DFT results

Q: What does DFT (LDA) give for cubic InAgC₄N₄ (P-43m, cubic) (at 3 GPa)?
A: The volume is 23 Å³ per atom.

Task: estimate the r²SCAN with HSE06 band edges result for Ga_Cu in tetragonal Ga₂CuAgSe₄ (I-4, tetragonal) (remark: further charges may be stable).
Answer: transition level above valence band (+2/0) 1.06 eV and transition level below conduction band (+2/0) 0.25 eV

Q: What does r²SCAN+rVV10 give for monoclinic C₁₂H₁₆N₂O₄Se (C2, monoclinic)?
A: The energy above hull is 235 meV/atom, the cohesive energy is 4.63 eV/atom and the density is 1.65 g/cm³.

Task: estimate the DFT-HSE06 result for H as an interstitial at the interface of C54-TiSi2(010) on Si(001) (1.35×10¹⁴ per cm²) (remark: the contact is strongly strained; an idealized interface; the same calculation in r2SCAN failed its lab check).
Answer: segregation energy (from the interior of Si) -1.80 eV, segregation energy (from the interior of C54-TiSi2) -0.37 eV and partition energy (inside C54-TiSi2 less inside Si) -1.43 eV

Q: What does r²SCAN+rVV10 with HSE06 band edges give for N on Se's site in cristobalite-like GeSe2 (I-42d) (remark: further charges may be stable)?
A: The unpaired electrons (charge 0) is 1 and the unpaired electrons (charge -1) is 0.00.

Task: estimate the DFT-r2SCAN result for monoclinic ZnCuPt₃ (C2/c, monoclinic).
Answer: interband ε2 (0.5 eV) 69, interband ε2 (0.75 eV) 53, interband ε2 (1 eV) 40, interband ε2 (1.25 eV) 31, interband ε2 (1.5 eV) 27 and interband ε2 (2 eV) 21

Q: What does r²SCAN+rVV10 give for monoclinic SnSc₂Te₄ (C2/m, monoclinic)?
A: The band centre from the valence band top (filled shells, Te 5s) is -11.33 eV, the electrons per atom (filled shells, Te 5p) is 4.6 and the band centre from the valence band top (filled shells, Te 5p) is -2.79 eV.

Task: estimate the DFT-r2SCAN result for tetragonal Pt₃Fe₂Nb (P4/mmm, tetragonal).
Answer: interband ε2 (0.5 eV) 50, interband ε2 (0.75 eV) 53, interband ε2 (1 eV) 53, interband ε2 (1.25 eV) 51, interband ε2 (1.5 eV) 41 and interband ε2 (2 eV) 30